| compound | symmetry | functional | first phononic band gap edge ratio from a machine-learned interatomic potential (upper/lower, 1 when there is no gap) | zero-point energy from a machine-learned potential [meV per atom] | harmonic lattice entropy at 298 K from ML force field phonons [J/(mol K)] |
|---|---|---|---|---|---|
| KMg2Zn2P3 | No. 166 | a learned potential, harmonic, on a structure that the potential relaxed and DFT didn't | 1.06 | 36.8 | 251.2 |